Experiment gives Bi2O3 (phase not stated) a band gap of 2.8 eV (300 K, direct). With HSE06, we obtain for Bi2O3 in P21212 a theoretical electronic band gap of 3.3 eV.